Calculated properties

IrNO₂F₆ [Cmmm] / r²SCAN+D3(BJ) (remark: other calculations of this phase find no net moment) / net moment: 2.0 μB/formula unit
MgSnN2 [I-42d] / r²SCAN / net moment: 0.00 μB/formula unit
Sn₃Zr₂Hf₄N₄ [Pmm2] / r²SCAN / net moment: 0.00 μB/formula unit
Mg₁₅CaSi₈ [Pm] / r²SCAN / net moment: 0.00 μB/formula unit
IrOsTaHo [F4̄3m] / GGA-PBE (remark: 4f moments left out) / net moment: 0.00 μB/formula unit
NiCoIrNb [Pmmm] / GGA-PBEsol (remark: another spin order may be lower) / net moment: 0.58 μB/formula unit
ZnSrSi₂O₆ [P1] / GGA-PBE / net moment: 0.00 μB/formula unit
Fe2AlS4 [Fd-3m] / r²SCAN (remark: the magnetic order is undecided) / net moment: 0.00 μB/formula unit
VPdAs [Pnma] / r²SCAN / net moment: 0.00 μB/formula unit
PtPdCuS₄ [Imma] / r²SCAN / net moment: 0.00 μB/formula unit
HfTi₂SrO₆ [R32] / HSE (remark: another spin order may be lower) / net moment: 2.00 μB/formula unit
SnNiCu₂ [Fm3̄m] / BLYP / net moment: 0.00 μB/formula unit
Mg2Co3Ga [R-3m] / TPSS / net moment: 3.94 μB/formula unit
AlCrFe₂ [F4̄3m] / r²SCAN / net moment: 1.73 μB/formula unit
Zn₂Sr₂SiN₄ [I4̄2m] / r²SCAN / net moment: 0.00 μB/formula unit
TiSiO₄ [F4̄3m] / r²SCAN / net moment: 0.00 μB/formula unit
Mn3NiZnGa [Amm2] / r²SCAN / net moment: 12.13 μB/formula unit
MgAgAs-type SnAuSc / HSE / net moment: 0.00 μB/formula unit
Na2ScMnF7 [Ima2] / r²SCAN / net moment: 0.00 μB/formula unit
LiSbO₃ [R3̄] / r²SCAN / net moment: 0.00 μB/formula unit
TaSn₂MnO₈ [Immm] / HSEsol (remark: another spin order may be lower) / net moment: 4.00 μB/formula unit
TiRh₃Te₆ [P3̄1c] / r²SCAN / net moment: 1.25 μB/formula unit
AuNiMn₂ [P4/mmm] / vdW-DF2 (remark: another spin order may be lower) / net moment: 8.37 μB/formula unit
CoNbO2F2 [C2/c] / PBE+U (remark: another spin order may be lower) / net moment: 2.00 μB/formula unit